r2SCAN meta-GGA predicts that Er2Rh3Si (R-3m) has an interband ε2 (3 eV) of 15 and an interband ε2 (5 eV) of 8.7. r2SCAN meta-GGA predicts that LaY2Al6 (P6/mmm) has a mean Bader basin volume (La) of 23.0 Å³, a mean Bader basin volume (Y) of 17.3 Å³ and a mean Bader basin volume (Al) of 23.6 Å³. r2SCAN meta-GGA predicts that Rb3MgCd2F9 (P-3m1) has an energy above hull of 1 meV/atom, a cohesive energy of 3.93 eV/atom and a density of 4.76 g/cm³. HSE06 hybrid DFT gives Cs3Rb2IrO6 (C2/m) a calculated band gap of 1.0 eV. r2SCAN meta-GGA predicts that Mg2RhGa6 (P-3m1) has an interband ε2 (0.5 eV) of 64, an interband ε2 (0.75 eV) of 60, an interband ε2 (1 eV) of 55, an interband ε2 (1.25 eV) of 46, an interband ε2 (1.5 eV) of 45 and an interband ε2 (2 eV) of 27. r2SCAN meta-GGA gives cubic spinel zinc orthogermanate (at a temperature of 600 K) a cubic forces at classical thermal displacements percent of harmonic of 23, a four phonon percent of heat carrying phonons scattering of 15 and a tunnelling percent of conductivity of 13. r2SCAN meta-GGA gives RbIO3 (rubidium iodate) (R3m) an elastic constant (C11) of 52.0 GPa, an elastic constant (C12) of 17.2 GPa, an elastic constant (C13) of 16.6 GPa, an elastic constant (C33) of 37.4 GPa, an elastic constant (C44) of 18.3 GPa and an elastic constant (C14) of 0.4 GPa. r2SCAN meta-GGA gives La2AlSn2 (C2/m) (remark: metallic, and in good metals electrons carry most of the heat) a bulk over shear modulus of 1.82, a longitudinal sound speed of 3.95 km/s, a transverse sound speed of 2.22 km/s, a mean sound speed of 2.47 km/s, a Debye temperature of 239 K and a minimum lattice thermal conductivity of 0.49 W/(m K). r2SCAN meta-GGA gives FePd15Sn4 (P4/mmm) a resistivity times mean free path along worst axis of 41.7 ×10⁻¹⁶ Ω m² and a spin polarisation of current of 42 %. r2SCAN meta-GGA gives ScSnTaO6 (P4_2nm) a strongest Raman line of 440 cm-1, a strongest Raman line percent of area of 29, a strongest Raman line efficiency of 140 ×10⁻⁹ per cm per sr, a total Raman efficiency of 490 ×10⁻⁹ per cm per sr and a mean electronic permittivity of 4.53. r²SCAN+U gives NiTi2(PO4)3 (R-3c) a mean Bader charge (Ni) of 1.46 e, a mean Bader charge (Ti) of 2.34 e, a mean Bader charge (P) of 3.91 e and a mean Bader charge (O) of -1.49 e. r2SCAN meta-GGA gives PtRuO4 (P2_1/c) a bulk over shear modulus of 2.62, a longitudinal sound speed of 6.52 km/s, a transverse sound speed of 3.28 km/s, a mean sound speed of 3.68 km/s, a Debye temperature of 497 K and a minimum lattice thermal conductivity of 1.5 W/(m K). r²SCAN+rVV10 shifted to the HSE06 gap gives CuClF4 (P2/c) an onset of direct absorption at 10 per μm of 1.46 eV and an efficiency of an ideal solar cell 0.5 μm thick by direct absorption of 32.2 %. r2SCAN meta-GGA predicts that In6WO12 (R-3) has a lowest optical phonon at the zone centre (negative if imaginary) of 92.99 cm⁻¹, a mean electronic relative permittivity of 4.821, a long-wavelength refractive index (mean over directions) of 2.196 and a birefringence (extraordinary less ordinary index) of -0.063. DFT (PBEsol) gives HgZn5S5Se (P3m1) an extinction coefficient at 193 nm of 1.947. r²SCAN+rVV10 with HSE06 band edges gives Fm-3m CaF2(111) on R3m MoS2(0001) a valence offset (film less substrate) of -4.16 eV and a conduction offset (film less substrate) of 3.92 eV. r2SCAN meta-GGA gives MoSi2 on Si(111), with segregated In an interface energy of 1.64 J/m². HSE06 hybrid DFT gives MgFeGe (Pnma) a calculated band gap of 0.0 eV. r²SCAN+rVV10 predicts that Rb2UTe2Se (C2/m) has an electron mass (at 3° from a) of 5.6 m_e, an electron mass (along b) of 9.8 m_e and an electron mass (at 3° from the normal to the ab plane) of 30 m_e. r2SCAN meta-GGA predicts that PrNi2Bi2 (P4/nmm) has a mean Bader charge (Pr) of 1.53 e, a mean Bader charge (Ni) of -0.41 e and a mean Bader charge (Bi) of -0.36 e. r²SCAN+rVV10 gives the (2 2 1) surface of Y2Cu2Ag (P4/mbm) a surface energy of 1.4 J/m2. r²SCAN shifted to the HSE06 gap gives La2Ti2O5S2 (I4/mmm) a calculated onset above band gap of 0.72 eV, an onset of direct absorption at 10 per μm of 3.78 eV, a direct absorption at 589 nm of 0.087 per μm and an efficiency of an ideal solar cell 0.5 μm thick by direct absorption of 7.3 %. r2SCAN meta-GGA predicts that MgFeAg2 (Pmma) has a density of 7.57 g/cm³, an energy above competing phases of 71 meV/atom, a cohesive energy of 3.08 eV/atom and a states at Fermi level of 0.42 per eV per atom. r2SCAN meta-GGA gives spinel CuInSnS4 (Imma) an electron Frohlich coupling of 0.427, an electron polaron binding of 14 meV, an electron polaron mass of 0.29 m_e and a mean longitudinal polar phonon of 33 meV.